NaTbP4O12 in P21/c was studied in DFT (r2SCAN), where its me* (DOS) equals 0.55 m0, its effective conduction band density of states (300 K) equals 1e+19 cm⁻³, its ΔE to next CB equals 0.51 eV, its hole effective mass equals 8.1 m0, its mh* (DOS) equals 9.9 m0 and its valence band effective density of states Nv at 300 K equals 7.8e+20 cm⁻³.
Hg2Cd2S2TeSe in R3m (1 + 1 superlattice) was studied in PBEsol+D3(BJ) (remark: doubtful: it includes the strain energy of another functional's geometry), where its formation energy per atom equals -0.3 eV/atom.
Ba2InWO6 in I4/mmm was studied in r²SCAN+U, where its convex hull distance ΔE_hull equals 22 meV atom⁻¹ and its calculated density equals 7.82 g/cc.
Within DFT (r2SCAN), TlBiP2S6 in P21 is found to have a stiffness matrix element C44 of 14.9 GPa, a stiffness matrix element C55 of 10.5 GPa, a stiffness matrix element C66 of 9.8 GPa, a stiffness matrix element C15 of 0.8 GPa, a stiffness matrix element C25 of 0.8 GPa and a stiffness matrix element C35 of 3.8 GPa.
Within r²SCAN+U, LiCoSiO4 in P4122 is found to have a mean atomic volume of 9 Å3/atom.
Within r²SCAN+rVV10, C24H22K2O12P4 in P-1 is found to have a me* (DOS) of 8.0 m0, an effective conduction band density of states (300 K) of 5.7e+20 cm⁻³, a ΔE to next CB of 0.09 eV, a hole effective mass of 19 m0, a mh* (DOS) of 11 m0 and a valence band effective density of states Nv at 300 K of 9.8e+20 cm⁻³.
ordered SnSi0.5Ge2.5C in Cm (+2% biaxial strain in the (001) plane) was studied in DFT (r2SCAN), where its cell length a equals 12.76 angstrom, its b lattice parameter equals 3.849 angstrom, its lattice parameter c equals 9.450 angstrom, its calculated density equals 5.385 g/cc, its average nearest-neighbor distance equals 2.229 angstrom and its distance from tin to the closest atom in its first coordination shell equals 2.269 angstrom.
A Be vacancy defect (VBe) in CdBeS2 in I-42d was studied in hybrid DFT (HSE06), where its (2+/0) thermodynamic transition level above the valence band edge equals 0.79 eV, its (2+/0) thermodynamic transition level below the conduction band edge equals 2.73 eV, its (0/2-) thermodynamic transition level above the valence band edge equals 1.34 eV and its (0/2-) thermodynamic transition level below the conduction band edge equals 2.18 eV.
Within r²SCAN+U, LiMn(SO4)(OH) in P21/c is found to have an electron effective mass me* along the b direction of 0.53 m0, an electron effective mass at 4° from the c axis of 0.55 m0 and a CB effective mass me* at 4° from the a* direction of 0.65 m0.
LaYRu4P4 in P4/mmm was studied in DFT (r2SCAN), where its rms atomic displacement of lanthanum per Cartesian direction at 0 K equals 0.037 angstrom, its rms atomic displacement of yttrium per Cartesian direction at 0 K equals 0.039 angstrom, its rms atomic displacement of ruthenium per Cartesian direction at 0 K equals 0.033 angstrom and its rms atomic displacement of phosphorus per Cartesian direction at 0 K equals 0.045 angstrom.
ordered GeTe0.5S0.5 in P21/m was studied in G0W0 with spin-orbit coupling, where its computed energy band gap equals 0.9 eV.
BaCuTe2Se4 in I-42m was studied in r²SCAN+rVV10, where its number of 5p electrons per tellurium atom in filled states equals 3.8, its normalized first moment of the occupied Te 5p projected density of states about EF equals -3.36 eV, its number of 4p electrons per selenium atom in filled states equals 4.7 and its normalized first moment of the occupied Se 4p projected density of states about EF equals -2.99 eV.
Within hybrid DFT (HSE06), ZrPd5Si in P4/mmm is found to have a computed energy band gap of 0.0 eV.
Within DFT (r2SCAN), Rb2Cu2TiS4 in P42/mcm (at 300 K) is found to have a lattice thermal conductivity (κl) along [100] of 2.2 W/m-K, a lattice contribution to the b-axis thermal conductivity of 2.2 W/m-K and a κL along c of 1.4 W/m-K.
La2ZrSe5 in Pnma was studied in r²SCAN and r²SCAN+rVV10, where its maximum polar LO phonon wavenumber equals 249 cm^-1.
Within DFT (r2SCAN), Fe3RhIr in Cmcm is found to have a Rh-site Vzz of 1.43 ×10²¹ V/m² and an asymmetry parameter of the electric field gradient at Rh of 0.01.